Calculated properties

indium tin telluride (InSnTe3) in C2/m; r2SCAN+rVV10; electrons per atom (filled shells, In 5s): 1.2; band centre from the Fermi level (filled shells, In 5s): -5.66 eV; electrons per atom (filled shells, In 5p): 1.7; electrons per atom (filled shells, Sn 5s): 1.6; band centre from the Fermi level (filled shells, Sn 5s): -6.83 eV; electrons per atom (filled shells, Sn 5p): 2.1
Cmcm TiSi2(010) on Fd-3m MgAl2O4(100); r2SCAN+rVV10; shortest distance across: 1.90 Å
intermetallic CrFePtCu in P-1; DFT (r2SCAN); volume: 13.3 Å³/atom
calcium fluoride phosphate in P63/m, electron carriers; r2SCAN with spin–orbit coupling; Seebeck coefficient at 900 K (doping 1e+18 per cm³): -557 μV/K; Seebeck coefficient at 900 K (doping 1e+19 per cm³): -360 μV/K; Seebeck coefficient at 900 K (doping 1e+20 per cm³): -174 μV/K; Seebeck coefficient at 900 K (doping 1e+21 per cm³): -50 μV/K